Computed values

According to r²SCAN, ordered Sc$_{3}$Ga$_{0.5}$Al$_{0.5}$ in P4/mmm, tetragonal has a Sc-3d N(E$_{F}$) per eV per Sc atom of 0.77, a Ga-4s N(E$_{F}$) per eV per Ga atom of 0.003, a Ga-4p N(E$_{F}$) per eV per Ga atom of 0.16 and an Al-3p N(E$_{F}$) per eV per Al atom of 0.17.

According to r²SCAN, Cu$_{2}$Pd$_{4}$Zn in P1, triclinic has a Pd-4d N(E$_{F}$) per eV per Pd atom of 0.35, a Cu-3d N(E$_{F}$) per eV per Cu atom of 0.13 and a Zn-3d N(E$_{F}$) per eV per Zn atom of 0.006.

According to r²SCAN, V in Pm-3n, cubic has a V-3d N(E$_{F}$) per eV per V atom of 0.68.

According to r²SCAN, Ca$_{3}$SiZn$_{3}$ in C2/m, monoclinic has a Ca-3d N(E$_{F}$) per eV per Ca atom of 0.57, a Zn-3d N(E$_{F}$) per eV per Zn atom of 0.009 and a Si-3p N(E$_{F}$) per eV per Si atom of 0.40.